Calculated properties

compound  space group  method  remark  result
CaMn2O4  Fddd  r2SCANh  -  unit cell volume (56 atoms) 653.5 Å³
CrB-type NbB  Cmcm  r2SCAN+SOC  -  unit cell volume 91.35 Å³; number of atoms in the cell 8; volume per atom 11.42 Å³
Ir3InAl2  P4/mmm, no. 123  optB88-vdW  -  volume of the unit cell 89.83 Å³; number of formula units Z 1; volume per atom 14.97 Å³
CuGe2O5  Pmma, no. 51  DFT (r2SCAN)  -  conventional cell volume (16 atoms) 156.0 Å³
Al4B2N4AsP  Cm, no. 8  DFT (r2SCAN)  -  conventional cell volume (24 atoms) 273.5 Å³; volume per atom 11.40 Å³
C38H32As2  C2  r2SCAN+rVV10  -  unit cell volume 1479 Å³; number of atoms in the cell 144
Sr3Ni4Zn4  I-43m, no. 217  DFT (r2SCAN)  -  unit cell volume (22 atoms) 425.9 Å³
LiZrIrSi  F-43m, no. 216  vdW-DF-cx  -  unit-cell volume (16 atoms) 236.8 Å³; volume per atom 14.80 Å³
In2AlAsSb2  P3m1  PET-MAD-S 1.6+D3(BJ) (machine-learned potential)  -  volume of the conventional unit cell 182.4 Å³; number of formula units Z 1
Mg8FeMo15O32  R-3m  r2SCAN+U  -  cell volume V (hexagonal axes, 168 atoms) 2021 Å³
cesium oxide  Pnnm, no. 58  PBEsol+D3  doubtful: it relaxed to a cell whose proportions differ from the given one's by over 8%  unit cell volume 176.3 Å³; number of atoms in the cell 6
Au4In3Sn2Sb  P3m1  DFT (PBEsol)  -  conventional cell volume (Z = 1) 233.7 Å³